DFT results

Calculations on BaAu2Ga3 (C2/m, monoclinic) with DFT (r2SCAN) yield a unit-cell volume (Z = 4) of 545.0 Å³ and a volume per atom of 22.71 Å³.
Calculations on graphitic zinc oxide with DFT (r2SCAN) yield a unit-cell volume (4 atoms) of 45.60 Å³.
Calculations on FeCoSi (Pnma, orthorhombic) with CHGNet 0.3.0 (machine-learned potential) yield a unit-cell volume (Z = 4) of 128.9 Å³.
Calculations on Rb2CdO2 (I4/mmm, tetragonal) with DFT (LDA) yield a unit-cell volume of 222.0 Å³ and a number of atoms in the cell of 10.
Calculations on ZnS2C2O6F6 (R-3, rhombohedral) with r²SCAN+D3(BJ) yield a unit-cell volume (hexagonal axes, 51 atoms) of 643.0 Å³.
With PET-MAD-S 1.6+D3(BJ) (machine-learned potential), we obtain for bismuth telluride (C2, monoclinic) a unit-cell volume of 355.9 Å³ and a number of formula units Z of 2.
With r²SCAN+D4, we obtain for vanadyl hydroxide (C2/c, monoclinic) a unit-cell volume of 200.6 Å³ and a number of atoms in the cell of 24.
Calculations on CaAuMgZnGa (C2, monoclinic) with hybrid DFT (HSE06) yield a unit-cell volume (10 atoms) of 210.6 Å³ and a volume per atom of 21.06 Å³.
With DFT (r2SCAN), we obtain for CsS3 (P-1, triclinic) a unit-cell volume (Z = 4) of 509.0 Å³.
With PET-OMat-S (machine-learned potential), we obtain for Al2AsBi (P3m1, trigonal) a unit-cell volume (4 atoms) of 113.1 Å³ and a volume per atom of 28.27 Å³.
Calculations on KSrV2O5F (P4/mmm, tetragonal) with DFT (r2SCAN) yield a unit-cell volume of 115.1 Å³, a number of atoms in the cell of 10 and a volume per atom of 11.51 Å³.
With PET-OMAD-S (machine-learned potential), we obtain for Ga4Al2BP7 (R3m, rhombohedral) a unit-cell volume (hexagonal axes, Z = 3) of 794.8 Å³ and a volume per atom of 18.92 Å³.
With SevenNet-l3i5 (machine-learned potential), we obtain for BaCo2Cu (Cm, monoclinic) a unit-cell volume (8 atoms) of 157.6 Å³.
With DFT (r2SCAN), we obtain for tin arsenide (P63/mmc, hexagonal) a unit-cell volume of 96.88 Å³ and a number of formula units Z of 2.
Calculations on Sr6S5Se (C2/m, monoclinic) with hybrid DFT (HSE06) yield a unit-cell volume (24 atoms) of 672.7 Å³ and a volume per atom of 28.03 Å³.
Calculations on Nb12Bi3Sb (Pmmm, orthorhombic) with DFT (r2SCAN) yield a unit-cell volume of 303.8 Å³, a number of formula units Z of 1 and a volume per atom of 18.99 Å³.